| formula | space group | method | remark | result |
|---|---|---|---|---|
| EuFe2Si2 | I4/mmm | DFT (r2SCAN) | doubtful: it relaxed to a cell whose proportions differ from the given one's by over 8%; other calculations of this phase find no net moment | net magnetic moment 11.21 μB/formula unit |
| MoWO5 | Pc, no. 7 | r²SCAN+rVV10 | the magnetic order is undecided | magnetic moment 0.09 μB/formula unit |
| SrAcVO4 | I4mm | r²SCAN+U | - | magnetic moment 0.00 μB per formula unit |
| GeP (germanium monophosphide) | P6_3/mmc, no. 194 | DFT (r2SCAN) | - | total magnetic moment 0.00 μB per formula unit |
| BaRaS2 | R-3m, no. 166 | hybrid DFT (HSE06) | - | magnetic moment 0.00 μB/formula unit |
| Ti4N3 | C2/m, no. 12 | DFT (r2SCAN) | - | total spin moment 0.00 μB/formula unit |
| RuTiZrPb3O9 | Amm2, no. 38 | DFT (r2SCAN) | another spin order may be lower | magnetic moment 2.00 μB/formula unit |
| FeAl (iron monoaluminide) | Imma, no. 74 | DFT (r2SCAN) | other calculations of this phase find no net moment | total spin moment 2.19 μB/formula unit |
| Na4CdP2 | R-3m | r²SCAN+rVV10 | - | net moment per formula unit 0.00 μB |
| ReMoS3Se | P3m1, no. 156 | hybrid DFT (HSE06) | - | total magnetic moment 0.33 μB per formula unit |
| InRh4Fe3 | P4/mmm, no. 123 | DFT (r2SCAN) | - | magnetic moment per formula unit 13.45 μB |
| Bi2TeCl | R-3m, no. 166 | optB88-vdW | - | net moment 0.00 μB/formula unit |
| Ru3Co3Ge2Si | P-62m, no. 189 | HISS | doubtful: the cell isn't fully relaxed; another spin order may be lower | net moment per formula unit 8.52 μB |
| InScS2 | P6_3/mmc, no. 194 | DFT (r2SCAN) | - | magnetic moment 0.00 μB per formula unit |
| GaLi3K2O4 | Ibam, no. 72 | DFT (r2SCAN) | - | magnetic moment 0.00 μB/formula unit |
| GaCuScLu | P4/nmm, no. 129 | DFT (PBEsol) | - | total magnetic moment 0.00 μB per formula unit |
| MnSrBa2S6 | Fm-3m, no. 225 | vdW-DF | another spin order may be lower | total spin moment per formula unit 3.28 μB |
| Pt3Ni4 | R3 | DFT (PBEsol) | - | total spin moment per formula unit 3.72 μB |
| Co2Fe3Pd2 | Imm2, no. 44 | hybrid DFT (HSE06) | another spin order may be lower | total magnetic moment 13.94 μB per formula unit |
| Rb2SiCl6 | Fm-3m, no. 225 | r²SCAN+rVV10 | - | magnetic moment 0.00 μB per formula unit |
| ThLaC2 | R-3m, no. 166 | DFT (r2SCAN) | - | total magnetic moment 0.00 μB per formula unit |
| NaReO4 | Cmcm | DFT (r2SCAN) | - | total spin moment 0.00 μB/formula unit |
| Sn4Mn4La3 | Immm, no. 71 | DFT (r2SCAN) | - | net moment per formula unit 0.00 μB |
| YbNbB2O6 | R-3, no. 148 | DFT (r2SCAN) | - | total spin moment per formula unit 1.0 μB |
| Ra2As | P-3m1, no. 164 | r²SCAN+rVV10 | - | net moment 0.00 μB/formula unit |
| LaMnNi4 | P-6m2 | DFT (r2SCAN) | - | net magnetic moment 4.98 μB per formula unit |
| Co6CuAu | P2/m | N12 | another spin order may be lower | total magnetic moment per formula unit 9.38 μB |
| Hg4Cu8AgGe3Te8S8 | Imm2, no. 44 | DFT (r2SCAN) | - | net magnetic moment 0.00 μB/formula unit |
| Mo2Sb3P2 | C2/m | r²SCAN+rVV10 | - | net moment 0.00 μB/formula unit |
| Dy2O2Se | P-3m1, no. 164 | hybrid DFT (HSE06) | other calculations of this phase find no net moment | total magnetic moment 10.0 μB per formula unit |
| YAu2 | I4/mmm | DFT (r2SCAN) | - | net magnetic moment 0.00 μB per formula unit |
| CrCdKBr6 | P312, no. 149 | SCAN | another spin order may be lower | net moment per formula unit 3.00 μB |